DFT results

* Y4Au3Ga (Pmm2): r²SCAN unit cell volume (8 atoms) 190.5 Å³